Calculated properties

monoclinic AuBiOS (space group C2/m, no. 12), n-type carriers by HSE06 with spin–orbit coupling => Seebeck coefficient at 300 K (doping 1e+18 per cm³) 33 μV/K, Seebeck coefficient at 300 K (doping 1e+19 per cm³) -104 μV/K, Seebeck coefficient at 300 K (doping 1e+20 per cm³) -33 μV/K
tetragonal AuScBa (space group P4/nmm, no. 129), (100) facet, 14.5 Å thick layer by r²SCAN => work function 2.48 eV
ulexite (NaCaB5O6(OH)6·5H2O) by r²SCAN => r2SCAN gap without the coupling 5.93 eV
1T-titanium disulphide, freestanding sheet, number of layers: 2 by rev-vdW-DF2 => cleavage energy 0.40 J/m2
BaAu2Zn5 (space group Immm) by r²SCAN => states at the Fermi level per eV per atom of its element (Ba 5d) 0.86, states at the Fermi level per eV per atom of its element (Au 5d) 0.058, states at the Fermi level per eV per atom of its element (Zn 3d) 0.005
Zn2Si2AsP3 (space group C2), Al on Si's site by HSE06 => transition level above valence band (0/-1) 0.04 eV, transition level below conduction band (0/-1) 1.86 eV
rhombohedral AlGaP2 (space group R3m, no. 160) by r²SCAN => energy above hull 3 meV/atom, cohesive energy 3.93 eV/atom, density 3.23 g/cm³
tetragonal MnRb3F5 (space group I4/mcm, no. 140) by HSE06 => calculated least direct gap 5.32 eV
trigonal ZnHg3Cd2S6 (space group P3m1, no. 156) by r²SCAN => volume 24.8 Å³/atom
a-Ti0.62Pb0.38O1.62 by r²SCAN+rVV10 (remark: a learned potential made the glass) => Cahill-Pohl minimum thermal conductivity at 300 K 0.70 W/(m K), Cahill-Pohl minimum thermal conductivity at high temperature 0.75 W/(m K), longitudinal speed of sound 3.91 km/s, transverse speed of sound 2.02 km/s
rutile IrO2(101) on monoclinic Al2O3(100) by r²SCAN+rVV10 with HSE06 band edges (remark: this method failed a lab check: a barrier's change between two metals on one substrate) => electron barrier 3.46 eV, hole barrier 3.18 eV
monoclinic Pd5Ni2La4 (space group P2/m, no. 10) by r²SCAN => states at the Fermi level per eV per atom of its element (La 5d) 0.59, states at the Fermi level per eV per atom of its element (La 4f) 0.052, states at the Fermi level per eV per atom of its element (Ni 3d) 0.54, states at the Fermi level per eV per atom of its element (Pd 4d) 0.16
Ca2WO5 (space group P21/c) by r²SCAN => formation energy -2.95 eV/atom
orthorhombic AgK2F3 (space group Immm, no. 71) by PET-MAD-S 1.6 (machine-learned potential) => lowest optical phonon at the zone centre (negative if imaginary) 63.54 cm⁻¹
La2ZnGa3 (space group Fmmm) by r²SCAN => states at the Fermi level 0.55 per eV per atom
orthorhombic Fe2OF3 (space group Amm2, no. 38) by r²SCAN+U shifted to the HSE06 gap => calculated onset above band gap 1.88 eV, onset of direct absorption at 10 per μm 3.33 eV, direct absorption at 589 nm 0.00 per μm, efficiency of an ideal solar cell 0.5 μm thick by direct absorption 0.9 %